First-principles data

[optB88-vdW] Au1 I1 Te1 in P21/c: volume of the unit cell = 403.4 Å³, number of atoms in the cell = 12, volume per atom = 33.61 Å³
[r2SCAN+rVV10] Cl1 Sc1 Se1 in Pmmn: unit cell volume (6 atoms) = 148.0 Å³, volume per atom = 24.67 Å³
[LDA] C2 Hf4 P1 Sb1 in P-6m2: unit cell volume (8 atoms) = 124.2 Å³
[PBEsol] Cs1 I3 Yb1 in Pnma: cell volume (20 atoms) = 867.3 Å³
[PET-OMat-S (machine-learned potential)] Al3 Ru1 Ti2 in I-4m2: cell volume V (24 atoms) = 376.6 Å³
[MACE-MPA-0 (machine-learned potential)] Ge2 Si2 Ti1 W1 in P4mm: conventional cell volume = 87.70 Å³, number of atoms in the cell = 6
[PBEsol] Pb3CdS4 in R-3m: cell volume V (hexagonal axes, 24 atoms) = 578.2 Å³
[LDA] GaSn in P-6m2: cell volume (Z = 3) = 131.9 Å³